When an interstitial Fe atom in wurtzite AlN is calculated with r2SCAN with HSE06 band edges, the emission width at 300 K (hole capture at charge 0) is 0.72 eV.

When Au(111)/Nb<sub>2</sub>O<sub>5</sub>(110) (B-type pentoxide structure) is calculated with r2SCAN+rVV10 (remark: this method failed a lab check: a work of adhesion's change between two substrates), the work of separation is 0.68 J/m², the work of adhesion (at most twice the metal's surface energy) is 0.68 J/m² and the contact angle is 116 degrees.

We ran r2SCAN on CoSbS3 (Pnma) and found that its electron mass (along a) is 0.70 m_e, its electron mass (along b) is 1.0 m_e and its electron mass (along c) is 2.2 m_e.

When O substituting for Cl (site 2 of 4) in ordered Ga<sub>0.5</sub>Al<sub>0.5</sub>Cl<sub>2</sub> (P2<sub>1</sub>/c, #14) (site fraction 1/16) is calculated with LDA, the net spin moment of the cell is 1 μB and the largest spin moment on one atom is 0.388 μB.

When Ba<sub>3</sub>In<sub>4</sub>O<sub>9</sub> (R-3, #148) is calculated with DD-r2SCANH, the calculated smallest direct gap is 4.053 eV.

We ran r2SCAN on δ-AuSn (P6<sub>3</sub>/mmc, #194) and found that its unscreened plasma energy of free electrons is 7.45 eV, its least unscreened plasma energy over polarisations is 7.00 eV, its lowest plasmon is 11.95 eV, its plasmonic quality −ε1/ε2 at 633 nm is 1.3, its sunlight absorbed by an opaque piece is 23 % and its daylight through a 10 nm film is 18 %.

We ran HSE06 on Cs<sub>2</sub>Mn<sub>3</sub>S<sub>4</sub> (Ibam, #72) and found that its energy of formation is -1.32 eV/atom.

We ran HSE06 on AsMg<sub>4</sub>P<sub>2</sub>Rb (P4/mmm, #123) (under uniaxial strain of +1.2% in the [100] direction) and found that its volume is 25.4 Å³/atom.

When BaBr<sub>6</sub>KLa (P-31c, #163) is calculated with r2SCAN+rVV10 shifted to the HSE06 gap, the refractive index at 589 nm (across c) is 1.74 and the refractive index at 589 nm (along c) is 1.72.

When ZrNbAlC (P63mc) is calculated with r2SCAN, the field gradient Vzz (Zr) is 5.02 ×10²¹ V/m², the field gradient's asymmetry (Zr) is 0.00, the quadrupole coupling size (Zr) is 21.4 MHz, the highest NQR line (Zr) is 6.41 MHz, the field gradient Vzz (Nb) is 0.68 ×10²¹ V/m² and the field gradient's asymmetry (Nb) is 0.00.

When Ag<sub>4</sub>Ca<sub>3</sub>Ga<sub>2</sub> (C2/m, #12) is calculated with r2SCAN, the wavelength (dip in reflectance) is 720 nm and the reflectance (dip in reflectance) is 62 %.

We ran r2SCAN+rVV10 on Br<sub>2</sub>Ce<sub>2</sub>OS (Pmc2<sub>1</sub>, #26) and found that its nearest neighbours (Ce–O) is 2.37 Å, its nearest neighbours (Ce–S) is 2.81 Å and its nearest neighbours (Ce–Br) is 2.92 Å.

When Ac<sub>3</sub>Ni<sub>2</sub>O<sub>9</sub>Sc (P-3m1, #164) is calculated with r2SCAN+U, the states at the Fermi level is 0.052 per eV per atom.

When positive charge carriers (holes) in C<sub>6</sub>H<sub>10</sub>CdCl<sub>4</sub>N<sub>2</sub> (P2<sub>1</sub>/c, #14) is calculated with r2SCAN with spin–orbit coupling, the highest power factor over relaxation time (with a coefficient of at least 100 microvolt per K, 300 K) is 6.8 ×10¹⁰ W/(m K² s).

We ran r2SCAN+rVV10 on Cl<sub>8</sub>Cs<sub>3</sub>HgK<sub>3</sub> (R-3m, #166) and found that its energy above hull is 50 meV/atom, its cohesive energy is 3.08 eV/atom, its density is 3.06 g/cm³ and its formation energy with spin-orbit coupling is -1.989 eV/atom.

When Li substituting for Mg in MgTe<sub>3</sub>Zn<sub>2</sub> (Cc, #9) (at the defect's most favorable μ limit) is calculated with r2SCAN+rVV10 with HSE06 band edges, the formation energy with Fermi level at valence band top (charge 0) is 1.10 eV and the formation energy with Fermi level at valence band top (charge -1) is 1.18 eV.

When antisite Mo on the Tm sublattice in FMoO<sub>4</sub>Tm (C2/m, #12) is calculated with r2SCAN with HSE06 band edges (remark: further charges may be stable; 4f levels left out), the transition level above valence band (+3/+2) is 1.46 eV, the transition level below conduction band (+3/+2) is 3.76 eV, the transition level above valence band (+2/+1) is 2.31 eV, the transition level below conduction band (+2/+1) is 2.90 eV, the transition level above valence band (+1/0) is 3.14 eV and the transition level below conduction band (+1/0) is 2.07 eV.

When Bi vacancy in BiAsO4 (P21/c) is calculated with r2SCAN with HSE06 band edges, the unpaired electrons (charge +1) is 2, the unpaired electrons (charge -2) is 1 and the unpaired electrons (charge -3) is 0.00.

When H<sub>5</sub>Na<sub>2</sub>Ni (P4/mmm, #123) is calculated with r2SCAN, the colour CIELAB (L*) is 65, the colour CIELAB (a*) is 1, the colour CIELAB (b*) is 2 and the colour CIELAB (C*) is 2.

We ran r2SCAN on YNb2Co2 (I4/mmm) and found that its bulk modulus is 139 GPa.

When Mn3O4 (I41/amd) is calculated with r2SCANh, the isotropic shear modulus is 51.5 GPa, the isotropic Young's modulus is 139 GPa, the isotropic Poisson's ratio is 0.344, the elastic constant C11 is 285 GPa, the elastic constant C12 is 88.8 GPa and the elastic constant C13 is 110 GPa.

When In substituting for Zn in Mg<sub>5</sub>O<sub>6</sub>Zn (P-3m1, #164) (site fraction 1/4) is calculated with HSE06, the calculated widest gap near the Fermi level is 4.144 eV and the calculated gap between filled and empty levels is 0.000 eV.

We ran r2SCAN+rVV10 on C<sub>2</sub>H<sub>8</sub>Li<sub>2</sub>N<sub>10</sub>O<sub>3</sub> (P-1, #2) and found that its electron mass (at 17° from the normal to the ac plane) is 3.7 m_e and its electron mass (at 17° from a) is 5.4 m_e.

When P-4m2 AlGaAs2(112) [zincblende (110)] on R32 Ga7Te10(01-12) is calculated with r2SCAN+rVV10, the work of separation is 0.61 J/m², the shortest distance across is 2.40 Å and the interface dipole is -0.27 eV.

We ran r2SCAN+U on GaIn<sub>2</sub>MnO<sub>6</sub> (P1, #1) and found that its log moment slope with log volume is 0.26 and its hydrostatic bulk modulus is 166 GPa.

When Se<sub>4</sub>Ti<sub>5</sub> (I4/m, #87) is calculated with r2SCAN, the states at the Fermi level is 0.48 per eV per atom.

We ran r2SCAN on CdPbF6 (R-3) (+3% biaxial strain in the (0001) plane) and found that its energy relative to the unstrained cell is 1.148 meV/atom and its mean in-plane stress, positive in tension is 0.347 GPa.

When conduction-band electrons in O<sub>14</sub>P<sub>4</sub>Rh<sub>2</sub>Sr (P-1, #2) is calculated with r2SCAN with spin–orbit coupling, the highest power factor over relaxation time (300 K) is 15 ×10¹⁰ W/(m K² s), the highest power factor over relaxation time (600 K) is 29 ×10¹⁰ W/(m K² s) and the highest power factor over relaxation time (900 K) is 32 ×10¹⁰ W/(m K² s).

We ran r2SCAN on Al<sub>10</sub>Fe<sub>2</sub>Sc (Cmcm, #63) and found that its interband ε2 (0.5 eV) is 36, its interband ε2 (0.75 eV) is 37, its interband ε2 (1 eV) is 38, its interband ε2 (1.25 eV) is 36, its interband ε2 (1.5 eV) is 42 and its interband ε2 (2 eV) is 29.

We ran r2SCAN+rVV10 on AsSbSr (Cmm2, #35) and found that its states at the Fermi level per eV per atom of its element (Sr 4d) is 0.16, its states at the Fermi level per eV per atom of its element (Sb 5s) is 0.030, its states at the Fermi level per eV per atom of its element (Sb 5p) is 0.33, its states at the Fermi level per eV per atom of its element (As 4s) is 0.021 and its states at the Fermi level per eV per atom of its element (As 4p) is 0.22.

When the CdZnTe<sub>2</sub>(110)/Sc<sub>3</sub>Si<sub>5</sub> interface is calculated with r2SCAN, the interface energy is 0.304 J/m².

We ran r2SCAN on AuPd<sub>8</sub>Te<sub>2</sub> (C2/m, #12) and found that its mean Bader charge (Pd) is -0.07 e, its mean Bader charge (Au) is -0.20 e and its mean Bader charge (Te) is 0.37 e.